Computed values

According to r2SCAN+SOC, TiNbCAs (P63mc) has a unit-cell volume (Z = 2) of 110.2 Å³ and a volume per atom of 13.77 Å³.

At the SCAN level, Nb6GaSn (Pm-3) shows a unit-cell volume (8 atoms) of 144.4 Å³.

At the PET-OMat-S (machine-learned potential) level, zinc-blende mercury sulfide shows a unit-cell volume (Z = 4) of 215.8 Å³.

At the PET-OMat-S+D3(BJ) (machine-learned potential) level, anatase-type zirconia shows a unit-cell volume of 172.6 Å³ and a number of atoms in the cell of 12.

According to PET-MAD-S 1.6 (machine-learned potential), γ-TiAl (P4/mmm) has a unit-cell volume (Z = 1) of 32.19 Å³ and a volume per atom of 16.09 Å³.

According to r2SCAN, Th3Mo2Os5 (R-3m) has a unit-cell volume (hexagonal axes) of 1729 Å³, a number of formula units Z of 9 and a volume per atom of 19.21 Å³.

At the GFN1-xTB (tight binding) level, Ge5Si7 (P3m1) shows a unit-cell volume of 275.0 Å³ and a number of formula units Z of 1.

At the PBEsol level, Ta4Au (Fmmm) shows a unit-cell volume (20 atoms) of 349.1 Å³.

At the PBEsol level, AgInO3 (R3m) shows a unit-cell volume (hexagonal axes, 15 atoms) of 192.6 Å³.

At the PET-OMat-S (machine-learned potential) level, MgHfZrAg (P4mm) shows a unit-cell volume (Z = 1) of 84.89 Å³.

At the r2SCAN level, AlHf6N3 (P2_1/m) shows a unit-cell volume of 308.8 Å³ and a number of formula units Z of 2.

At the PBE level, HfCrW (Imma) shows a unit-cell volume (Z = 4) of 199.7 Å³.

At the optB88-vdW level, CaS3 (calcium trisulfide) (P-42_1m) shows a unit-cell volume (8 atoms) of 163.0 Å³.

According to r2SCAN+D3(BJ), KC2N5H4O6 (P1) has a unit-cell volume (18 atoms) of 202.6 Å³.

At the PBEsol level, Pt2Pd2Zn (Immm) shows a unit-cell volume (Z = 2) of 144.7 Å³.

At the LDA level, LiNi3Cu3Sn (Amm2) shows a unit-cell volume of 188.4 Å³, a number of atoms in the cell of 16 and a volume per atom of 11.77 Å³.